DFT results

## RbBaNbS4 in P21/m
r2SCAN+rVV10 results
compression modulus: 18 GPa

## ordered PdSn0.5Si0.5 in P21/m
r2SCAN meta-GGA results
compression modulus: 121 GPa

## Ag2InGaO4 in P-3m1
r2SCAN meta-GGA results
compression modulus: 140 GPa

## GaCuMg14 in P-6m2
r2SCAN meta-GGA results
compression modulus: 44 GPa

## RuMn2N in R3m
r2SCAN meta-GGA results
compression modulus: 169 GPa

## K2LiPO4 in C2/m
r2SCAN meta-GGA results
compression modulus: 50 GPa

## RhSn2 in Cmce
r2SCAN meta-GGA results
compression modulus: 116 GPa

## In2Sc2N in R-3m
r2SCAN meta-GGA results
compression modulus: 91 GPa

## ZnCu3Pd4 in I4/mmm
r2SCAN meta-GGA results
compression modulus: 171 GPa

## AcCuF6 in R-3m
SevenNet-l3i5+D3(BJ) (machine-learned potential) results
remark: not the ground state
compression modulus: 111 GPa

## NaCaMn3Si5O14(OH) in P-1
r2SCAN+U results
compression modulus: 105 GPa

## KNaCd2Bi2 in P4mm
HSE06 hybrid DFT results
compression modulus: 19 GPa

## CrMgB4 in P6/mmm
r2SCAN meta-GGA results
compression modulus: 175 GPa

## barium bismuth titanate in Cmc21
r2SCAN meta-GGA results
compression modulus: 79 GPa

## SnB2ZrS3O3 in P1
PBE0-1/3 results
compression modulus: 41 GPa

## SrAsF7 in P-1
r2SCAN meta-GGA results
compression modulus: 34 GPa